Formula & Space group & Case & expt. & Method & Remark & Result \\
\hline
ZnSn0.375Si0.625P2 & I-42d & randomly mixed alloy & - & r2SCAN & - & E_mix 16.3 meV atom⁻¹; mixing enthalpy interaction parameter 0.279 eV per shared site; volumetric mass density 3.88 g/cm^3; excess volume relative to Vegard's law 0.0 % \\
Na2NiMn2O6 & C2/m & - & - & r²SCAN+U & - & energy above the convex hull 0.0 meV atom⁻¹; volumetric mass density 4.36 g/cm^3 \\
La7PdCl12 & P-1 & - & - & r²SCAN+rVV10 & - & shortest La–Pd distance 2.65 Å; shortest La–Cl distance 2.82 Å \\
La3MgO & Cmmm & - & - & r²SCAN+rVV10 & - & bare conduction-electron plasma energy E_p 2.96 eV; lowest bare plasma energy over all polarisations 2.65 eV; energy of the lowest-lying plasmon 7.97 eV; negative of the ratio of the real to the imaginary part of the permittivity at 633 nm 0.58; solar absorptance at zero transmittance 36 %; T_lum (film thickness 10 nm) 31 % \\
Ag2CuPt2O6 & C2/m & - & - & r2SCAN & - & volumetric mass density 8.25 g/cm^3 \\
CsRbCdSnTe4(100) & P-42c & - & - & r²SCAN+rVV10 & - & surface energy γ 0.29 J m⁻² \\
CaTiN2 & P3m1 & - & - & r2SCAN & - & volumetric mass density 3.795 g/cm^3; average nearest-neighbour interatomic distance 2.141 Å; unit-cell parameter a 3.171 Å; c lattice constant 5.825 Å; average Ca-site bond length (4 nearest neighbors) 2.282 Å \\
ScHf3P4 & P2/c & - & - & r2SCAN & - & electric field gradient V_zz at Sc -0.26 ×10²¹ V/m²; Sc-site field-gradient asymmetry parameter 0.23; magnitude of C_Q(Sc) 1.40 MHz; maximum scandium nuclear quadrupole resonance (NQR) frequency 0.298 MHz \\
Pt2Si3 & P63/mmc & - & - & PBEsol & - & heat of formation -0.59 eV per atom \\
NaMoO(P2O7) & P212121 & - & - & r²SCAN+U & - & shear modulus 23.9 GPa; Young's modulus 58.0 GPa; Poisson's ratio 0.21; volumetric mass density 3.30 g/cm^3; inverse volume compressibility 27.3 GPa; universal anisotropy index (5G_V/G_R + K_V/K_R − 6) 2.8 \\
CsCuAm2Se4 & Cmcm & - & - & r²SCAN+rVV10 & - & heat of formation -1.54 eV per atom \\
Cr (100)/ZrN (100) junction & - & - & - & r²SCAN+rVV10 & - & work of separation 1.82 J m⁻²; minimum atom–atom distance between film and substrate 2.21 Å; contact potential difference 1.66 eV \\
BiSn4Te3 & I4/mmm & - & - & r²SCAN+rVV10 & - & real part of the dielectric constant at a wavelength of 633 nm -24; imaginary part of the dielectric function at 633 nm 35 \\
Al2Te3 & Cc & - & Al2Te3 (phase not stated): formation enthalpy -78 kcal/mol, or -0.676 eV/atom (298 K, combustion microbomb calorimetry) & r²SCAN+rVV10 & - & heat of formation -0.53 eV per atom \\
Y6Cu11O24 & P-1 & - & - & r2SCAN & - & stiffness matrix element C45 7.5 GPa; stiffness matrix element C46 1.4 GPa; stiffness matrix element C56 -11.1 GPa \\
tetragonal germanium(IV) oxide & - & vacant Ge site paired with interstitial H (Va_Ge–H_i) & - & HSE06 & v_Ge–H_i can rearrange into a lower defect & charge-state transition level (2-/3-) referenced to the VBM 1.71 eV; charge-state transition level (2-/3-) under the CBM 2.03 eV \\
Li4WO5 & P-1 & Ta on W's site & - & r²SCAN with HSE06 band edges & - & unpaired electron count at charge +2 1; unpaired electron count at charge +1 0.00; unpaired electron count at charge 0 1; unpaired electron count at charge -1 0.00 \\
MgIrPtB & Amm2 & - & - & r2SCAN & - & mean interband ε″ (800–2500 nm) 17 \\
InGaTe2 & I4/mcm & -0.5% uniaxial strain along [100] & - & PBEsol & - & lowest optical phonon frequency at Γ (imaginary shown as negative) -42.27 cm^-1 \\
Ni2Si on H-terminated diamond(111) & - & - & - & r²SCAN with HSE06 band edges & this method failed its lab check & electron barrier height 4.81 eV; hole barrier height 0.49 eV \\
Y4TeSeS2 & P2/m & - & - & r2SCAN & - & electric field gradient V_zz at Te 5.05 ×10²¹ V/m²; Te-site field-gradient asymmetry parameter 0.52; electric field gradient V_zz at Se 3.61 ×10²¹ V/m²; Se-site field-gradient asymmetry parameter 0.44 \\
LiAg2Br2Cl & Cmc21 & - & - & r²SCAN+rVV10 & - & m*_h,a 1.6 m_e; effective mass of holes in the b direction 1.6 m_e; hole effective mass along the c axis 3.6 m_e \\
ScCu2 & I4/mmm & - & - & r2SCAN & - & bulk modulus 112 GPa \\
titanium(IV) oxide & C2/m & - & - & PBEsol & - & lowest optical phonon frequency at Γ (imaginary shown as negative) 136.0 cm^-1 \\